DFT results

We ran SevenNet-l3i5 (machine-learned potential) on GeYSbS4 (I-4m2) and found that its unit cell volume is 327.4 Å³, its number of formula units Z is 2 and its volume per atom is 23.39 Å³.
When SnTiSi₈C₁₀ (R3m, rhombohedral) is calculated with GFN1-xTB (tight binding), the conventional cell volume (hexagonal axes, Z = 3) is 688.4 Å³.
When Mg₄SeO₃ (Pm-3m, cubic) is calculated with DFT (LDA), the cell volume is 96.94 Å³ and the number of atoms in the cell is 8.
We ran PBE+U on Mo₂FeCu₂O₈ (P-1, triclinic) and found that its unit cell volume (Z = 1) is 149.2 Å³.
We ran DFT (r2SCAN) on Na2Ag2ThS4 (C2/m) and found that its unit cell volume is 417.0 Å³ and its number of atoms in the cell is 18.
When Mn₂BeBa₃O₆ (C2, monoclinic) is calculated with DFT (r2SCAN), the unit-cell volume is 378.7 Å³, the number of atoms in the cell is 24 and the volume per atom is 15.78 Å³.
When RuSc₃C₄ (Immm, orthorhombic) is calculated with DFT (PBEsol), the unit cell volume (Z = 2) is 179.8 Å³.
We ran DFT (PBEsol) on HgAg₂GeSe₂Te₂ (Fmm2, orthorhombic) and found that its cell volume V is 912.1 Å³ and its number of atoms in the cell is 32.
When YCaAsS (R3m, rhombohedral) is calculated with DFT (r2SCAN), the unit cell volume (hexagonal axes) is 291.1 Å³ and the number of atoms in the cell is 12.
When ZnAg₂Ba₂O₂Se₂ (I4/mmm, tetragonal) is calculated with DFT (r2SCAN), the unit cell volume (Z = 2) is 362.2 Å³.
When Cr₄Ta₅ (I4/mmm, tetragonal) is calculated with SevenNet-0 (machine-learned potential), the unit cell volume (Z = 2) is 279.0 Å³.
When GaMnSc (Imma, orthorhombic) is calculated with DFT (r2SCAN), the unit-cell volume is 205.7 Å³ and the number of formula units Z is 4.
We ran r²SCAN+rVV10 on RuZr₃CsSb₃ (P6₃/m, hexagonal) and found that its conventional cell volume (16 atoms) is 511.7 Å³.
When Mo₂VSi₂C₅ (P3m1, trigonal) is calculated with DFT (PBEsol), the conventional cell volume (Z = 1) is 114.0 Å³.
We ran MACE-MPA-0 (machine-learned potential) on NbTa₅Te₆ (P-62m, hexagonal) (remark: doubtful: it relaxed to a cell whose proportions differ from the given one's by over 8%) and found that its conventional cell volume is 247.3 Å³, its number of atoms in the cell is 12 and its volume per atom is 20.61 Å³.
We ran PBE+D3 on rhombohedral TiF₃ and found that its cell volume (hexagonal axes) is 364.1 Å³ and its number of formula units Z is 6.